Simulation summary

[optB88-vdW] orthorhombic La2Au4Zn2GaSn in C222: unit cell volume = 448.2 Å³, number of formula units Z = 2
[BEEF-vdW] Sn2Zr2O in P4/mmm: unit cell volume = 102.2 Å³, number of atoms in the cell = 5, volume per atom = 20.45 Å³
[MACE-MPA-0+D3(BJ) (machine-learned potential)] tetragonal Na5AsO4Te in P4/nmm: unit cell volume (22 atoms) = 434.2 Å³
[revPBE+D3] α-bismuth telluride: unit cell volume (hexagonal axes) = 493.0 Å³, number of formula units Z = 3
[DFT-PBEsol] Fe5Si in Cmmm: unit cell volume = 127.7 Å³, number of atoms in the cell = 12
[optB88-vdW] Sr2SnGeO6 in C2/m: unit cell volume = 254.7 Å³, number of atoms in the cell = 20
[r2SCAN+rVV10] tetragonal ZnAl2GeN4 in I-42m: unit cell volume = 173.0 Å³, number of atoms in the cell = 16, volume per atom = 10.81 Å³
[DFT (r2SCAN)] tetragonal Gd8Hf8O27 in P-4m2: unit cell volume (43 atoms) = 583.9 Å³, volume per atom = 13.58 Å³
[PBE+D3(BJ)] hexagonal TiReS4 in P-6m2: unit cell volume (6 atoms) = 105.5 Å³
[hybrid DFT (HSE06)] La5Nd3O12 in P3m1: unit cell volume (20 atoms) = 319.6 Å³
[DFT (r2SCAN)] monoclinic Sc3PTe in P2_1/m: unit cell volume (Z = 2) = 217.7 Å³
[DFT (r2SCAN)] cubic Ba2MnTcO6 in Fm-3m: unit cell volume (Z = 4) = 500.8 Å³
[DFT (r2SCAN)] trigonal MgBeZnSe3 in P3m1: unit cell volume (6 atoms) = 132.0 Å³
[vdW-DF2] cubic IrPSe in P2_13: unit cell volume (12 atoms) = 222.4 Å³
[DFT (r2SCAN)] rhombohedral Hf4Ir2Co in R-3m: unit cell volume (hexagonal axes, 21 atoms) = 392.9 Å³
[DFT-PBEsol] tetragonal Ba3Fe2ZrTi2Ge2N6 in P4/nmm: unit cell volume = 496.3 Å³, number of atoms in the cell = 32
[PET-OMat-S (machine-learned potential)] chalcopyrite CuInSe2 in I-42d: unit cell volume = 405.8 Å³, number of formula units Z = 4
[rigid-ion Morse (force field)] trigonal magnesium orthogermanate in P-3m1: unit cell volume = 159.6 Å³, number of formula units Z = 2
[DFT (r2SCAN)] Mg4SSeTe2 in R3m: unit cell volume (hexagonal axes) = 693.2 Å³, number of atoms in the cell = 24
[PW91] monoclinic GaAlAsSb in C2/m: unit cell volume = 174.9 Å³, number of formula units Z = 2
[DFT-PBEsol] triclinic Na4MoN2O2 in P-1: unit cell volume = 269.2 Å³, number of atoms in the cell = 18
[DFT (r2SCAN)] orthorhombic Cu2SiS3 in Imm2: unit cell volume (Z = 2) = 209.3 Å³
[DFT (r2SCAN)] BaAgP in Cmcm: unit cell volume (12 atoms) = 314.0 Å³
[r2SCAN+rVV10] TlScCl4 in P2/c: unit cell volume = 349.1 Å³, number of formula units Z = 2
[CHGNet 0.3.0 (machine-learned potential)] Hf2TiO6 in P-3m1: unit cell volume (9 atoms) = 93.94 Å³
[DFT-PBEsol] V2Ir3Zn in P4/mmm: unit cell volume = 81.15 Å³, number of formula units Z = 1, volume per atom = 13.53 Å³
[rev-vdW-DF2] monoclinic Sn7CuO8 in Cm: unit cell volume = 576.8 Å³, number of atoms in the cell = 32
[rev-vdW-DF2] HfZrCl8 in P2: unit cell volume (10 atoms) = 271.1 Å³
[r2SCAN+rVV10] monoclinic LiCrBr4 in P2/m: unit cell volume = 146.3 Å³, number of formula units Z = 1
[DFT (r2SCAN)] ScTaO4 in P21/c: unit cell volume (12 atoms) = 143.4 Å³
[DFT (r2SCAN)] tetragonal ordered TaVW0.5Mo0.5 in P4mm: unit cell volume = 93.77 Å³, number of atoms in the cell = 6
[r2SCAN+rVV10] Cs2RhO3 in Immm: unit cell volume (12 atoms) = 251.5 Å³